Simulation summary

crystal; space group; system; method; result
BaMgF4; Cmcm; -; r2SCAN shifted to the HSE06 gap; "onset of direct absorption at 1 per μm 9.47 eV; calculated onset above band gap 0.06 eV; onset of direct absorption at 10 per μm 10.14 eV; direct absorption at 589 nm 0.00 per μm; efficiency of an ideal solar cell 0.5 μm thick by direct absorption 0.0 %"
V4Ru5Pd; P4/mmm, No. 123; -; r²SCAN; "mean field temperature 170 K; Curie Weiss temperature 170 K; magnon bandwidth 322 meV"
Bi3Ru3O11; Pn-3, No. 201; -; r²SCAN; "vibrational free energy (50 K) 62 meV/atom; vibrational free energy (100 K) 60 meV/atom; vibrational free energy (200 K) 48 meV/atom; vibrational free energy (298 K) 29 meV/atom; vibrational free energy (600 K) -65 meV/atom; vibrational free energy (1000 K) -246 meV/atom"
Bi2FeSbO8; Cmmm; -; HSE; "sizes of the largest moments within atomic spheres (Fe) 3.96 μB; sizes of the largest moments within atomic spheres (O) 0.12 μB"
BiGaTe; Pm, No. 6; -; r2SCAN+rVV10 and r2SCAN; "strongest infrared line 176 cm-1; strongest infrared line's intensity 92.9 km/mol; total infrared intensity 290 km/mol; highest polar longitudinal frequency 234 cm-1"
half-Heusler titanium cobalt antimonide; -; -3% [110] uniaxial strain; r²SCAN; volume 16.5 Å³/atom
CaSc2Mg3; P4/mmm, No. 123; -; r²SCAN; "field gradient Vzz (Ca) -1.24 ×10²¹ V/m²; field gradient's asymmetry (Ca) 0.00; quadrupole coupling size (Ca) 1.22 MHz; highest NQR line (Ca) 0.262 MHz; field gradient Vzz (Sc) 1.06 ×10²¹ V/m²; field gradient's asymmetry (Sc) 0.00"
CaSeBr; C2/m, No. 12; -; r2SCAN+rVV10; "electron density of states mass 2.8 m_e; effective density of conduction states at 300 K 1.2e+20 per cm³; distance to the next conduction band 1.61 eV; hole mass 1.2 m_e; hole density of states mass 2.8 m_e; effective density of valence states at 300 K 1.2e+20 per cm³"